Simulation summary

1. ScNi₂Pb intermetallic [Fm-3m]: PET-OMAD (∂P/∂T)_V at 300 K (MLIP) 6.67 MPa/K
2. praseodymium copper silicide PrCu₂Si₂ [I4/mmm]: r²SCAN ρ(300 K) 10 μΩ cm